Calculated properties

At the r²SCAN+rVV10 level, CsBiMgI6 in P312, no. 149 shows a main component V_zz of the EFG tensor at Cs of -4.37 ×10²¹ V/m², a quadrupole asymmetry parameter for cesium of 0.00, a magnitude of C_Q(Cs) of 0.363 MHz, a highest Cs NQR frequency of 0.078 MHz, a main component V_zz of the EFG tensor at Bi of -1.44 ×10²¹ V/m² and a quadrupole asymmetry parameter for bismuth of 0.00.